* CaRh2Al2 (P4/nmm): PET-MAD-S 1.6 (machine-learned potential) volume of the conventional unit cell 181.0 Å³, number of formula units Z 2
* hexagonal Cs6VP4 (P63mc, hexagonal): r2SCAN+rVV10 cell volume V 842.2 Å³, number of formula units Z 2
* cubic Sr2AlNbO6 (Fm-3m, cubic): r2SCAN+rVV10 unit cell volume (40 atoms) 468.6 Å³
* tetragonal CaNiMnGe2 (I-4m2, tetragonal): PET-OMat-S (machine-learned potential) unit cell volume 172.4 Å³, number of atoms in the cell 10
* trigonal ScPd2Mg2 (P-3m1, trigonal): revTPSS conventional cell volume 96.78 Å³, number of formula units Z 1
* rhombohedral Cd3Zn2SSe4 (R3m, rhombohedral): HISS unit cell volume (hexagonal axes) 762.7 Å³, number of formula units Z 3
* monoclinic Y2Ag2In3 (C2/m, monoclinic): r2SCAN+rVV10 cell volume V 323.1 Å³, number of atoms in the cell 14
* trigonal Al2WO6 (P-31m, trigonal): SevenNet-0+D3(BJ) (machine-learned potential) conventional cell volume (Z = 1) 85.77 Å³, volume per atom 9.530 Å³
* monoclinic RbHgMnCl5 (C2/c, monoclinic): r2SCAN+U+rVV10 cell volume V (32 atoms) 914.9 Å³
* orthorhombic Zr8TiTa3Pd32Al14 (Cmm2, orthorhombic): r2SCAN cell volume V 1835 Å³, number of formula units Z 2
* HfCuGa (Pnma): SevenNet-0 (machine-learned potential) unit cell volume (12 atoms) 194.3 Å³
* Ca4InGe (C2/c): r2SCAN unit cell volume (Z = 4) 751.9 Å³